RhCo5 (P-62m) / HSE06 hybrid DFT (remark: another spin order may be lower) / magnetic moment per formula unit 10.58 μB